Calculated properties

| formula | space group | case | method | holes' deformation potential [eV] |
|---|---|---|---|---|
| GeTe (germanium telluride) | Pnma, orthorhombic | - | strained cells' levels (r²SCAN, without spin-orbit coupling) | 3.6 |
| CaCd2O3 | Immm, orthorhombic | - | strained cells' levels (r²SCAN, without spin-orbit coupling) | 1.2 |
| stannite Cu2ZnGeS4 | I-42m | - | strained cells' levels (r²SCAN, without spin-orbit coupling) | 1.7 |
| RuInGa2 | P21/c | temperature: 300, bands: hse06, carriers: holes, doping: 19 | strained cells' levels (r²SCAN, without spin-orbit coupling) | 1.7 |